formula & space group & system & method & remark & result \\
\hline
Ga$_4$InAsPSb$_3$ & P1, #1 & - & HSE06 & - & calculated lowest direct band-gap energy E$_{dir}$ 0.654 eV \\
FeCr$_4$ & C2/m, #12 & (010) surface plane, film thickness 8.0 Å & r2SCAN & doubtful & vacuum work function 4.92 eV \\